Calculated properties

According to r2SCAN, the P-Sn pair (P_Ge–Sn_Ge) in diamond-cubic Ge has a minimum computed energy of the pair at 4.01 Å relative to the pair at its shortest separation (total charge +1) of 0.15 eV, a minimum computed energy of the pair at 4.71 Å relative to the pair at its shortest separation (total charge +1) of 0.18 eV and a minimum computed energy of the pair at 5.68 Å relative to the pair at its shortest separation (total charge +1) of 0.17 eV.